crystal  space group  functional  unit cell volume (10 atoms) [Å³]
TaZr4W5  P4/mmm  r2SCAN meta-GGA  183.3